According to PET-OMat-S (machine-learned potential), cubic CoRuTa<sub>6</sub> in Pm-3 has a conventional cell volume (Z = 1) of 134.8 Å³.
According to PET-OMat-S (machine-learned potential), monoclinic LaSeS in Cm has a conventional cell volume of 339.3 Å³ and a number of atoms in the cell of 12.
According to r²SCAN, tetragonal Ta<sub>3</sub>Sc in P4/mmm has a conventional cell volume of 712.8 Å³, a number of atoms in the cell of 36 and a volume per atom of 19.80 Å³.
According to HISS, InGaNBi in Pmn21 has a conventional cell volume (Z = 2) of 172.9 Å³.
According to HSE06, Ta6NiAs2 in P-62m has a conventional cell volume of 146.9 Å³ and a number of formula units Z of 1.
According to rev-vdW-DF2, BiBr3 in C2/m has a conventional cell volume of 583.6 Å³, a number of atoms in the cell of 16 and a volume per atom of 36.48 Å³.
At the MACE-MPA-0 (machine-learned potential) level, Sr3NbRu2O9 in Cmmm shows a conventional cell volume (30 atoms) of 391.2 Å³.
According to PET-OMAD-S (machine-learned potential), YRuZn2 in I4/mmm has a conventional cell volume of 130.4 Å³ and a number of atoms in the cell of 8.
According to r2SCAN+rVV10, Er6CoTe2 in Amm2, No. 38 has a conventional cell volume of 451.1 Å³ and a number of formula units Z of 2.
At the HSE06 level, orthorhombic Zr<sub>2</sub>HfSc<sub>9</sub> in Immm shows a conventional cell volume of 585.3 Å³ and a number of atoms in the cell of 24.
According to r²SCAN, monoclinic ZnCu<sub>2</sub>Ca<sub>8</sub> in Cm has a conventional cell volume (22 atoms) of 710.4 Å³.
At the GGA-PBEsol level, monoclinic SrBa<sub>5</sub>S<sub>6</sub> in C2/m shows a conventional cell volume of 741.1 Å³ and a number of formula units Z of 2.
At the r²SCAN level, tetragonal Ni<sub>4</sub>La<sub>3</sub>P<sub>4</sub>O<sub>2</sub> in I4/mmm shows a conventional cell volume of 424.8 Å³ and a number of atoms in the cell of 26.
According to HSE06+D3, tetragonal GeTe<sub>2</sub> in I-42d has a conventional cell volume of 371.4 Å³ and a number of atoms in the cell of 12.
At the GGA-PBE level, monoclinic Cr<sub>3</sub>NbO<sub>8</sub> in Pm shows a conventional cell volume of 136.7 Å³ and a number of atoms in the cell of 12.
At the r²SCAN level, orthorhombic Ga<sub>7</sub>Fe<sub>5</sub>La in Imm2 shows a conventional cell volume of 396.2 Å³ and a number of atoms in the cell of 26.